First-principles data

| crystal | symmetry | functional | result |
|---|---|---|---|
| GeBi3SbS7 | P3m1, no. 156 | LDA | conventional cell volume (Z = 1) 276.8 Å³; volume per atom 23.06 Å³ |
| MgTi2Ir2Sn2 | I-42d, no. 122 | r2SCAN | conventional cell volume 495.3 Å³; number of formula units Z 4 |
| La2Pd3Zn5 | Ibam, no. 72 | r2SCAN | conventional cell volume 772.8 Å³; number of formula units Z 4 |
| MgGa2SiN4 | I-42m, no. 121 | r2SCAN+rVV10 | conventional cell volume (16 atoms) 174.2 Å³; volume per atom 10.89 Å³ |
| C15 SrIr2 | - | PET-OMat-S (machine-learned potential) | conventional cell volume (24 atoms) 465.8 Å³ |
| Cs2CdPbBr6 | Fm-3m, no. 225 | PBEsol+D3 | conventional cell volume (40 atoms) 1427 Å³ |
| C12H16N2O4 | P-1, no. 2 | r2SCAN+rVV10 | conventional cell volume (68 atoms) 578.0 Å³; volume per atom 8.500 Å³ |
| AgCd2InS4 | Cm, no. 8 | r2SCAN+rVV10 | conventional cell volume (Z = 2) 394.4 Å³ |